Calculated properties

Task: estimate the the Boltzmann equation for a metal (r²SCAN, scaled by Ziman's formula, with PBEsol's spin-orbit correction) result for CaPt4In6 (I-42m).
Answer: r2SCAN Ziman electron-phonon resistivity at 77 K, SOC-corrected where applicable 15.87 μΩ·cm

Task: estimate the the Boltzmann equation for a metal (r²SCAN, scaled by Ziman's formula, with PBEsol's spin-orbit correction) result for Ba2Pt3 (Cmce).
Answer: r2SCAN Ziman electron-phonon resistivity at 77 K, SOC-corrected where applicable 8.99 μΩ·cm

Q: What does the Boltzmann equation for a metal (r²SCAN, scaled by Ziman's formula, with PBEsol's spin-orbit correction) give for W3B2 (P4/mbm)?
A: The r2SCAN Ziman electron-phonon resistivity at 77 K, SOC-corrected where applicable is 3.58 μΩ·cm.

Task: estimate the the Boltzmann equation for a metal (r²SCAN, scaled by Ziman's formula, with PBEsol's spin-orbit correction) result for WMo2Tc3Al (P4/mmm).
Answer: r2SCAN Ziman electron-phonon resistivity at 77 K, SOC-corrected where applicable 2.52 μΩ·cm